alpha-cadmium chromate by r²SCAN -> unit cell volume (Z = 4) 343.2 Å³, volume per atom 14.30 Å³
CSi3 (No. 160) by GFN1-xTB (tight binding) -> volume of the conventional unit cell (hexagonal axes, 24 atoms) 389.6 Å³
RbNaPaBr6 (P-31c) by r2SCAN+rVV10 -> conventional cell volume (18 atoms) 683.3 Å³
AlGaIn2Sc8 (No. 44) by r²SCAN -> cell volume (24 atoms) 526.8 Å³, volume per atom 21.95 Å³
Pd2Si3Ti3 (No. 63) by r²SCAN -> unit cell volume (Z = 4) 479.4 Å³
Co2Si2Zr (No. 57) by r²SCAN -> unit cell volume (Z = 4) 260.4 Å³
monoclinic sodium antimony disulfide (No. 15) by vdW-DF2 -> unit cell volume 418.7 Å³, number of atoms in the cell 16
Si3C2Ge (Imm2) by MACE-MPA-0 (machine-learned potential) -> unit cell volume (12 atoms) 159.4 Å³
CdHg3Te8Zn4 (No. 156) by r²SCAN -> volume of the unit cell 510.7 Å³, number of atoms in the cell 16, volume per atom 31.92 Å³
AgAsGa2P4Si2 (No. 5) by r²SCAN -> volume of the unit cell 806.4 Å³, number of atoms in the cell 40
bromargyrite (silver bromide) by PBE+D3(BJ) -> cell volume V 190.1 Å³, number of atoms in the cell 8, volume per atom 23.76 Å³
Mo2SSe3 (No. 187) by r2SCAN+D3(BJ)-ATM -> unit cell volume 240.9 Å³, number of formula units Z 2
IrO6PdSr2 (No. 87) by PBE -> conventional cell volume 266.1 Å³, number of formula units Z 2
Ni5Ti (No. 65) by LDA -> unit-cell volume (12 atoms) 127.4 Å³
beryllium carbonate (BeCO3) (No. 9) by r2SCAN+rVV10 -> unit cell volume 176.6 Å³, number of formula units Z 4
Al3NO3 (R-3m) by PBEsol -> unit-cell volume (hexagonal axes, Z = 6) 384.1 Å³, volume per atom 9.145 Å³
lutetium tantalate (LuTaO4) (No. 115) by SevenNet-l3i5+D3(BJ) (machine-learned potential) -> cell volume V (6 atoms) 65.47 Å³
Cl2Fr2K2O (No. 139) by PET-MAD-S 1.6 (machine-learned potential) -> cell volume 482.4 Å³, number of atoms in the cell 14
BeSe5Zn4 (No. 82) by PBEsol -> unit-cell volume (20 atoms) 423.1 Å³
Cd2Hg4Mg2Se5Te3 (No. 107) by r²SCAN -> cell volume 797.5 Å³, number of formula units Z 2
KMnCl3 (Pm-3m) by r2SCAN+U+rVV10 -> unit cell volume (5 atoms) 124.4 Å³
InBi (P4/nmm) by vdW-DF3-opt2 -> unit-cell volume 121.0 Å³, number of atoms in the cell 4
lithium chromium titanate (LiCrTiO4) (No. 74) by MACE-MPA-0 (machine-learned potential) -> conventional cell volume 300.1 Å³, number of atoms in the cell 28, volume per atom 10.72 Å³
LaY (No. 187) by PET-OMAD-S (machine-learned potential) -> cell volume V 65.57 Å³, number of formula units Z 1, volume per atom 32.79 Å³